DFT results

[DFT-r2SCAN] CrFeRuSi (space group F-43m): mean Bader basin volume (Cr) = 9.0 Å³, mean Bader basin volume (Fe) = 11.2 Å³, mean Bader basin volume (Ru) = 15.9 Å³, mean Bader basin volume (Si) = 11.2 Å³
[r2SCAN+U] spiroffite-type Co2Te3O8: mean Bader basin volume (Co) = 9.7 Å³, mean Bader basin volume (Te) = 19.9 Å³, mean Bader basin volume (O) = 14.0 Å³
[DFT-r2SCAN] Sc4ZrNi (space group No. 123): mean Bader basin volume (Sc) = 17.0 Å³, mean Bader basin volume (Zr) = 36.1 Å³, mean Bader basin volume (Ni) = 26.4 Å³
[DFT-r2SCAN] Rb2PaO4 (space group No. 139): mean Bader basin volume (Rb) = 26.3 Å³, mean Bader basin volume (Pa) = 15.2 Å³, mean Bader basin volume (O) = 17.0 Å³
[DFT-r2SCAN] Ti6Zn5Sn (space group No. 65): mean Bader basin volume (Ti) = 12.4 Å³, mean Bader basin volume (Zn) = 18.5 Å³, mean Bader basin volume (Sn) = 25.4 Å³
[DFT-r2SCAN] Y2AgAl (space group No. 51): mean Bader basin volume (Y) = 17.5 Å³, mean Bader basin volume (Ag) = 30.3 Å³, mean Bader basin volume (Al) = 29.5 Å³
[r2SCAN+rVV10] CsYTiSe4 (space group No. 11): mean Bader basin volume (Cs) = 39.5 Å³, mean Bader basin volume (Y) = 15.9 Å³, mean Bader basin volume (Ti) = 10.6 Å³, mean Bader basin volume (Se) = 37.8 Å³
[DFT-r2SCAN] Ti3Se5 (space group No. 2): mean Bader basin volume (Ti) = 10.0 Å³, mean Bader basin volume (Se) = 28.0 Å³